DFT results

crystal	symmetry	case	theory	remark	result
Ca3Ga2Ge4	C2/m	-	r2SCAN	metallic, and in good metals electrons carry most of the heat	bulk over shear modulus 1.69; longitudinal sound speed 4.66 km/s; transverse sound speed 2.68 km/s; mean sound speed 2.97 km/s; Debye temperature 315 K; minimum lattice thermal conductivity 0.71 W/(m K)
C4H8Br4STe	P-1	-	r²SCAN+rVV10	-	formation energy -0.23 eV per atom
CsKReF6	P-31c	-	r2SCAN	-	electron density of states mass 30 m_e; effective density of conduction states at 300 K 4.1e+21 per cm³; distance to the next conduction band of its spin 0.00 eV; distance to the conduction bottom of the other spin 0.89 eV; hole density of states mass 30 m_e; effective density of valence states at 300 K 4.2e+21 per cm³
cristobalite-like GeSe2	I-42d	hole transport	HSE06 + spin-orbit coupling	-	highest power factor over relaxation time (300 K) 16 ×10¹⁰ W/(m K² s); highest power factor over relaxation time (600 K) 37 ×10¹⁰ W/(m K² s); highest power factor over relaxation time (900 K) 49 ×10¹⁰ W/(m K² s)
Cs2LiInBi2	Ibam	-	r²SCAN+rVV10	-	mean Bader basin volume (Cs) 42.7 Å³; mean Bader basin volume (Li) 4.6 Å³; mean Bader basin volume (In) 26.7 Å³; mean Bader basin volume (Bi) 55.7 Å³
Bi2CsInRb2	Ibam	-	r²SCAN+rVV10	-	field gradient Vzz (Cs) -12.7 ×10²¹ V/m²; field gradient's asymmetry (Cs) 0.12; quadrupole coupling size (Cs) 1.05 MHz; highest NQR line (Cs) 0.225 MHz; field gradient Vzz (Rb) -4.97 ×10²¹ V/m²; field gradient's asymmetry (Rb) 0.51
rutile IrO2	-	-	PBEsol + spin-orbit coupling	-	resistivity rise at 300 K 0.55 % per K; resistivity at 77 K 0.69 μΩ cm; resistivity of 8nm wire along best of three axes at 300 K 24 μΩ cm; current weighted mean free path at 300 K 12 nm; Drude lifetime at 300 K 35 fs; electronic thermal conductivity by Wiedemann Franz at 300 K 59 W/(m K)
BaCa2Pd	Cmcm	-	r2SCAN	metallic, and in good metals electrons carry most of the heat	bulk over shear modulus 2.03; longitudinal sound speed 3.02 km/s; transverse sound speed 1.65 km/s; mean sound speed 1.84 km/s; Debye temperature 165 K; minimum lattice thermal conductivity 0.32 W/(m K)